Computed values

## ZnF6 in P-1
HSE results
theoretical band gap: 3.70 eV

## MgAl3NOF12 in P1
r2SCAN+rVV10 results
formation energy: -3.35 eV per atom

## Al2Ge2O7 in C2/c
G0W0 with the Bethe-Salpeter equation (from r2SCAN) results
theoretical optical gap by G0W0 and the Bethe-Salpeter equation: 6.37 eV
energy of the lowest direct exciton by G0W0 and the Bethe-Salpeter equation: 6.37 eV
theoretical binding energy of the exciton that the optical gap counts: 0.64 eV

## TiRuO4 in Cmmm
r²SCAN results
interband ε2 (0.5 eV): 1.7
interband ε2 (0.75 eV): 1.2
interband ε2 (1 eV): 3.9
interband ε2 (1.25 eV): 5.9
interband ε2 (1.5 eV): 9.7
interband ε2 (2 eV): 4.5

## Sn2ZnSSe2 in Cmc21
PET-MAD-S 1.6 (machine-learned potential) results
formation energy: -0.56 eV per atom

## K2NiF4-type Ca2SiO4
a fit to the RPA's screening (on r2SCAN's bands) results
inverse range of the screening: 1.52 Å⁻¹

## Sr2ZnZrS5 in Cmc21, p-type transport
r2SCAN with spin–orbit coupling results
remark: The undoped crystal's own electrons and holes change the coefficient by 10 μV/K or more up to 10¹⁸ per cm³ at 900 K, and the second set's often at heavier doping and lower temperature too. Those values hang on the gap, and on giving electrons and holes the same relaxation time. r2SCAN usually makes a gap too narrow. HSE06 gives these bands a gap of 1.73 eV
Seebeck coefficient at 300 K (doping 1e+18 per cm³): 515 μV/K
Seebeck coefficient at 300 K (doping 1e+19 per cm³): 322 μV/K
Seebeck coefficient at 300 K (doping 1e+20 per cm³): 162 μV/K

## CsKSn2O3 in R-3m
r2SCAN+rVV10 shifted to the HSE06 gap results
refractive index at long wavelengths: 2.10
electronic permittivity: 4.42
refractive index at 589 nm: 2.31
birefringence at long wavelengths: 0.106
birefringence at 589 nm: 0.189
onset of direct absorption at 1 per μm: 1.76 eV

## Sr2CdO2Br2 in C2/m
r²SCAN results
electron effective mass: 0.40 electron masses

## MnPd4PtP in P4/mmm
r²SCAN results
interband ε2 (0.5 eV): 30
interband ε2 (0.75 eV): 32
interband ε2 (1 eV): 30
interband ε2 (1.25 eV): 31
interband ε2 (1.5 eV): 29
interband ε2 (2 eV): 27

## PbGe2 in I41/amd
r²SCAN results
remark: metallic, and in good metals electrons carry most of the heat; the lattice part leaves out scattering by electrons, so may be too high
lowest optical phonon at the zone centre (negative if imaginary): 36.45 cm⁻¹
mean lattice thermal conductivity at 300 K: 11.75 W/(m K)
lattice thermal conductivity across the c axis at 300 K: 12.85 W/(m K)
mean lattice thermal conductivity at 300 K with a single isotope of each element: 12.07 W/(m K)

## MgCd2ZnTe4 in I-4, spin-restricted
r2SCAN+rVV10 results
formation energy: -0.64 eV per atom

## MgAl2GeN4 in I-42m
AFQMC on cohesion (against r2SCAN) results
correction by AFQMC to the cohesive energy: 0.03 eV per atom

## Co2O3 in R-3c
r2SCAN+U results
shear modulus: 172 GPa
Young's modulus: 428 GPa
Poisson ratio: 0.24
density: 6.49 g/cm³
hydrostatic bulk modulus: 276 GPa
universal anisotropy index: 0.26
measured: Co2O3 (phase not stated): density = 5.18 g/cm³ (given as specific gravity)

## KTlO2 in R-3m, Tl-on-K antisite defect, at the chemical potential limit most favorable to the defect
r2SCAN with HSE06 band edges results
remark: further charges may be stable
formation energy with Fermi level at valence band top (charge +2): -3.09 eV
formation energy with Fermi level at valence band top (charge +1): -1.32 eV

## TiRhCuZn in I-4m2
r²SCAN results
formation energy: -0.46 eV per atom

## BiS2 in P21
r2SCAN shifted to the HSE06 gap with spin–orbit coupling results
theoretical onset above band gap: 0.15 eV
onset of direct absorption at 10 per μm: 1.59 eV
direct absorption at 589 nm: 22 per μm
efficiency of an ideal solar cell 0.5 μm thick by direct absorption: 27.9 %

## Pd6PtAl in P4/mmm
r²SCAN results
mean Bader charge (Pd): -0.26 e
mean Bader charge (Pt): -0.26 e
mean Bader charge (Al): 1.79 e

## (001) Sc8Ta surface in I4/mmm, 9.0 Å thick
HSE03 results
density of states within about 0.2 eV of the Fermi level: 1.148 states/eV per atom

## U6Fe16Si7 in Fm-3m
r²SCAN results
mean Bader charge (U): 1.01 e
mean Bader charge (Fe): -0.11 e
mean Bader charge (Si): -0.60 e

## CsTaTeO6 in P312
r²SCAN results
nearest neighbours (Te–O): 1.94 Å
nearest neighbours (Ta–O): 2.00 Å
nearest neighbours (Cs–O): 3.09 Å

## Ba3Al3P5 in R-3c
r2SCAN+rVV10 results
energy above hull: 0.0 meV/atom
cohesive energy: 4.36 eV/atom
density: 3.62 g/cm³
measured: density = 3.624 g/cm³ (rhombohedral, 200 K, X-ray density)

## TlEuI3 in Cmcm
r2SCAN+rVV10 results
electron mass (along a): 0.31 m_e
electron mass (along b): 0.69 m_e
electron mass (along c): 0.90 m_e

## PbZnSe2 in C2/m
PET-MAD-S 1.6 (machine-learned potential) results
lowest optical phonon at the zone centre (negative if imaginary): -109.0 cm⁻¹